[r2SCAN] Nb₂N₃ (Pnma, no. 62): density of electronic states at ε_F = 0.24 per eV per atom
[r2SCAN shifted to the HSE06 gap] RaAc₂PdO₅ (P4/mbm, no. 127): long-wavelength refractive index = 2.12, ε_inf = 4.50, RI at 589 nm = 2.17, long-wavelength birefringence = 0.047, birefringence at a wavelength of 589 nm = 0.057, Abbe value = 30
[rev-vdW-DF2] MgLaScIn (F4̄3m, no. 216): heat of formation = -0.29 eV/atom
[r2SCAN] LiHSe (Cc, no. 9), -0.8% uniaxial strain along [001] (remark: without LO-TO splitting): ω_max(Γ) = 2365 cm⁻¹